Computed values

crystal  space group  theory  remark  result
ordered Sn₀.₅Si₀.₅SSe  C2, monoclinic  r²SCAN  -  volume of the conventional unit cell 330.7 Å³; number of atoms in the cell 12
Ag₂TeSe  Cm, monoclinic  r²SCAN+rVV10  -  volume of the conventional unit cell 211.4 Å³; number of formula units Z 2
YCo₃Ti₂N₄  C2/m, monoclinic  r²SCAN  -  volume of the conventional unit cell 1789 Å³; number of atoms in the cell 160; volume per atom 11.18 Å³
C₄H₆I₂N₂Zn  Cmcm, orthorhombic  r²SCAN+D3(BJ)  -  volume of the conventional unit cell 1012 Å³; number of atoms in the cell 60; volume per atom 16.87 Å³
TiRhCoPb  F-43m, cubic  SevenNet-0 (machine-learned potential)  not the ground state  volume of the conventional unit cell 257.0 Å³; number of atoms in the cell 16; volume per atom 16.06 Å³
Cd5STe4  Imm2  HSE  -  volume of the conventional unit cell 662.5 Å³; number of atoms in the cell 20
RbLiF2  C2/c  MACE-MPA-0 (machine-learned potential)  -  volume of the conventional unit cell 542.0 Å³; number of formula units Z 8; volume per atom 16.94 Å³
sodium metasilicate  Cmc2₁, orthorhombic  r²SCAN0  -  volume of the conventional unit cell (24 atoms) 300.5 Å³
BaMg₂Au₃  P4/mmm, tetragonal  mBEEF  -  volume of the conventional unit cell 127.0 Å³; number of formula units Z 1
ZrTi₂O  Cmmm, orthorhombic  HSEsol  -  volume of the conventional unit cell (Z = 2) 114.3 Å³
Ir3Ru4  Imm2  r²SCAN  -  volume of the conventional unit cell 193.4 Å³; number of atoms in the cell 14
Co₂Ga₃  P-3m1, trigonal  r²SCAN  -  volume of the conventional unit cell 67.40 Å³; number of atoms in the cell 5